{"formula": "CrVO4-type indium orthophosphate", "sg": "Cmcm, #63", "xc": "PBEsol-1/2", "excess of the least direct gap over the band gap in PBEsol-1/2 [eV]": 0.23}